At the optB88-vdW level, osbornite (TiN) shows a unit-cell volume (8 atoms) of 76.82 Å³ and a volume per atom of 9.602 Å³.
At the vdW-DF3-opt2 level, YAB (YAl₃(BO₃)₄) (R32) shows a unit-cell volume (hexagonal axes, 60 atoms) of 544.2 Å³ and a volume per atom of 9.070 Å³.